Computed values

| Crystal | Space group | Case | Functional | Result |
|---|---|---|---|---|
| Sr2Ni15Zn2 | R-3m | - | DFT-r2SCAN | states at the Fermi level per eV per atom of its element (Sr 4d) 0.22; states at the Fermi level per eV per atom of its element (Ni 3d) 1.09; states at the Fermi level per eV per atom of its element (Zn 3d) 0.013 |
| Na2PtS2 | Immm | (010) surface, 9.9 Å film | r2SCAN+D3(BJ)-ATM | surface electron affinity 4.9 eV |